Simulation summary

GaFeTeO6 (space group P-31c) by r2SCAN+U => heat capacity at constant volume (50 K) 15.3 J/(mol K), heat capacity at constant volume (100 K) 53.1 J/(mol K), heat capacity at constant volume (200 K) 122.4 J/(mol K), heat capacity at constant volume (298 K) 162.9 J/(mol K), heat capacity at constant volume (600 K) 205.2 J/(mol K), heat capacity at constant volume (1000 K) 216.9 J/(mol K)
AgNiCaGe (space group P4/nmm) by r2SCAN => energy above the convex hull 103 meV atom⁻¹, atomisation energy per atom 3.73 eV/atom, Fermi-level density of states 0.63 per eV per atom, unrenormalised electronic heat capacity coefficient 5.92 mJ/(mol K²), crystallographic density Dx 5.87 g/cm^3
Cu2LaBaSb2 (space group P-3m1) by r2SCAN+rVV10 => energy above the convex hull 51 meV atom⁻¹, atomisation energy per atom 4.26 eV/atom, Fermi-level density of states 0.50 per eV per atom, unrenormalised electronic heat capacity coefficient 7.02 mJ/(mol K²), crystallographic density Dx 6.74 g/cm^3, formation energy with SOC -0.874 eV/atom
Mn3VNb2 (space group P63/mmc) by r2SCAN => atomisation energy per atom 4.62 eV/atom, Fermi-level density of states 0.79 per eV per atom, unrenormalised electronic heat capacity coefficient 11.16 mJ/(mol K²), crystallographic density Dx 7.63 g/cm^3
SnIrCa (space group Pnma) by r2SCAN => energy above the convex hull 1 meV atom⁻¹, atomisation energy per atom 4.80 eV/atom, Fermi-level density of states 0.52 per eV per atom, unrenormalised electronic heat capacity coefficient 3.69 mJ/(mol K²), crystallographic density Dx 8.94 g/cm^3, formation energy with SOC -0.620 eV/atom
ordered Zr1.5Ti0.5WSi2 (space group Amm2) by PBEsol+DMFT => electronic specific-heat coefficient γ 3.760 mJ/(mol K²)
Cu2MgGaS4 (space group I-42m) by r2SCAN => energy above the convex hull 46 meV atom⁻¹, atomisation energy per atom 3.83 eV/atom, Fermi-level density of states 0.62 per eV per atom, unrenormalised electronic heat capacity coefficient 11.76 mJ/(mol K²), crystallographic density Dx 3.75 g/cm^3
Ni2PtZnN (space group P4/mmm) by PBEsol+DMFT => electronic specific-heat coefficient γ 10.625 mJ/(mol K²)
V2Pt9Zn (space group P4/mmm) by r2SCAN => energy above the convex hull 0.0 meV atom⁻¹, atomisation energy per atom 5.67 eV/atom, Fermi-level density of states 0.71 per eV per atom, unrenormalised electronic heat capacity coefficient 20.0 mJ/(mol K²), crystallographic density Dx 18.05 g/cm^3, formation energy with SOC -0.489 eV/atom
LaCuSb2 (space group P4/nmm) by r2SCAN+rVV10 => vibrational entropy at 50 K 26.8 J/(mol K), vibrational entropy at 100 K 72.0 J/(mol K), vibrational entropy at 200 K 133.2 J/(mol K), vibrational entropy at 298 K 171.6 J/(mol K), vibrational entropy at 600 K 240.4 J/(mol K), vibrational entropy at 1000 K 291.2 J/(mol K)
Be3Ru9O4 (space group P3m1) by r2SCAN, harmonic => upper bound over lower bound of the lowest forbidden phonon frequency range (DFT-r2SCAN, 1 if there is none) 1, zero-point energy EZP from r2SCAN phonons 68.8 meV atom⁻¹, vibrational entropy S_vib at 298 K (r2SCAN) 306 J/(mol K)
SnAg3Ba3 (space group C2/m) by r2SCAN => energy above the convex hull 96 meV atom⁻¹, atomisation energy per atom 2.95 eV/atom, Fermi-level density of states 0.50 per eV per atom, unrenormalised electronic heat capacity coefficient 8.19 mJ/(mol K²), crystallographic density Dx 5.72 g/cm^3, formation energy with SOC -0.378 eV/atom